Q: What does r²SCAN+rVV10 give for HfB2(11-20) (P6/mmm) deposited on CaZnF4(001) (I4_1/a)?
A: The smallest cross-interface atomic separation is 2.10 angstrom and the potential step due to the interface dipole is 0.16 eV.

Task: estimate the HSE06 result for Cs2PrSmSe4 (space group P2/m) (remark: 4f levels left out).
Answer: calculated E_gap 2.5 eV

Q: What does HSE06 give for CuMg2V2O8 (space group P2_1/c)?
A: The calculated E_gap is 3.6 eV.

Task: estimate the PBEsol result for niobium disilicide (NbSi2) (space group Cmcm).
Answer: electronic density of states near the Fermi level (within about 0.2 eV) 0.423 states/eV per atom

Q: What does r²SCAN with HSE06 band edges give for a native sulfur interstitial in zinc-blende cadmium sulfide (space group F-43m)?
A: The PL band width W(300 K) for electron capture by the +1 state is 0.38 eV.

Task: estimate the r²SCAN+rVV10 result for SnBiSb2 (space group P4/mmm).
Answer: Sn 5s partial density of states at the Fermi level per eV per Sn atom 0.18, Sn 5p partial density of states at the Fermi level per eV per Sn atom 0.30, Bi 6s partial density of states at the Fermi level per eV per Bi atom 0.048, Bi 6p partial density of states at the Fermi level per eV per Bi atom 0.39, Sb 5s partial density of states at the Fermi level per eV per Sb atom 0.040 and Sb 5p partial density of states at the Fermi level per eV per Sb atom 0.51

Q: What does HSE06 + SOC give for electrons in HgGeSe (space group Pmn21)?
A: The Seebeck coefficient S at room temperature and doping concentration 1e+18 cm⁻³ is -416 μV/K, the Seebeck coefficient S at room temperature and doping concentration 1e+19 cm⁻³ is -222 μV/K and the Seebeck coefficient S at room temperature and doping concentration 1e+20 cm⁻³ is -68 μV/K.

Task: estimate the r2SCAN result for BaAgSi2 (space group Cmcm).
Answer: bulk modulus 60 GPa

Task: estimate the r2SCAN result for the (1 0 1) CuCd2InS4 surface (space group I-42m) (top layer half a plane of Cu, then S).
Answer: outward displacement of the outermost Cu atoms relative to the slab centre -1.02 angstrom

Task: estimate the r2SCAN result for the (0001) LiGaGe surface (space group P6_3mc).
Answer: surface energy γ 0.7 J/m²

Task: estimate the r2SCAN result for RhAuZn (space group P6_3/mmc).
Answer: absorption cross section per unit volume of a small sphere in water from 400 to 700 nm 18 μm²/μm³ and absorption cross section per unit volume of a small sphere in water from 700 to 1350 nm 3.7 μm²/μm³

Task: estimate the HSE06 + SOC result for p-type carriers in BaCuScSe3 (space group Cmcm).
Answer: Seebeck coefficient S at room temperature and doping concentration 1e+18 cm⁻³ 408 μV/K, Seebeck coefficient S at room temperature and doping concentration 1e+19 cm⁻³ 220 μV/K, Seebeck coefficient S at room temperature and doping concentration 1e+20 cm⁻³ 90 μV/K and Seebeck coefficient S at room temperature and doping concentration 1e+21 cm⁻³ 32 μV/K

Q: What does r2SCAN give for CaGa6 (space group P4/mmm)?
A: The mean net atomic charge of Ca from Bader analysis is 1.38 e and the mean net atomic charge of Ga from Bader analysis is -0.23 e.

Task: estimate the HSE06 + SOC result for Sc2TeSe2 (space group Immm).
Answer: intrinsic S at 600 K 264 μV/K and intrinsic S at 900 K 118 μV/K

Q: What does r2SCAN give for the 121Sb Mössbauer parameters of Hf3Zr2Sb2 (space group C2/m)?
A: The Sb IS vs. InSb is 2.19 mm/s, the Sb quadrupole coupling constant is -3.60 mm/s, the EFG tensor eigenvalue V_zz for Sb is 8.20 ×10²¹ V/m² and the EFG asymmetry (Sb) is 0.47.

Task: estimate the PBEsol result for ordered Cs0.75Rb0.25SrSb (space group I4mm).
Answer: directionally averaged hole effective mass (harmonic mean) 0.833 m_0, shear modulus (VRH average) 7.17 GPa, E_Hill 18.75 GPa, highest Gamma-point phonon wavenumber of the calculated cell 148.2 cm-1, ΔH_mix relative to RbSrSb (P4/nmm) and CsSrSb (P4/nmm) 0.784 meV per atom and isotropic Poisson ratio (VRH) 0.307

Q: What does r2SCAN give for Ba3P2O6 (space group P-1)?
A: The D_calc is 4.75 g/cm³, the formation energy with respect to competing phases is 180 meV per atom and the crystal binding energy relative to isolated atoms is 5.48 eV atom⁻¹.

Task: estimate the r2SCAN result for HfNbInC (space group P-3m1).
Answer: elastic constant C11 305 GPa, elastic constant C12 77.2 GPa, elastic constant C13 86.0 GPa, elastic constant C33 276 GPa, elastic constant C44 102 GPa and elastic constant C14 2.1 GPa

Task: estimate the LDA result for K2RuF6 (space group P-3m1).
Answer: electronic density of states near the Fermi level (within about 0.2 eV) 0.817 states/eV per atom, near-E_F spin polarization -100 % and maximum local spin moment 1.354 μB

Task: estimate the r2SCAN result for Pd3Sn2Ge (space group P21/m).
Answer: plasma energy ħω_p 4.74 eV, rms band velocity at the Fermi level 7.19 ×10⁵ m/s, electrical resistivity times electron MFP 16.4 ×10⁻¹⁶ Ω m², smallest intraband plasma frequency 3.28 eV, largest principal value of ω_p 5.76 eV and ρλ product along the best axis 11.4 ×10⁻¹⁶ Ω m²

Q: What does HSE06 give for Na2LiNiCl6 (space group P1)?
A: The calculated minimum direct energy gap is 1.28 eV.

Q: What does r2SCAN give for tetragonal barium titanate?
A: The mean optical dielectric constant is 5.46.
In the lab, BaTiO3 (P4mm) shows an electronic permittivity of 5.8 (from n squared).

Q: What does r2SCAN give for Ba2LaOsO6 (space group Fm-3m)?
A: The electron effective mass is 0.85 m_0.

Task: estimate the HSE06 result for the (0 0 1) ordered ZnSn0.5Si0.5P2 surface (space group I-4) (top layer half a plane of P, then ZnSn, from the bulk band edges).
Answer: surface IP 5.8 eV